Formula; Symmetry; System; Theory; Calculated band-gap energy [eV]
PdWHf2; P4/mmm; [110] axis strained uniaxially by +1.5%; BEEF-vdW; 0.00
GaYH6; R-3m; lattice parameters set to YRhH6 values; HSE12s; 0.00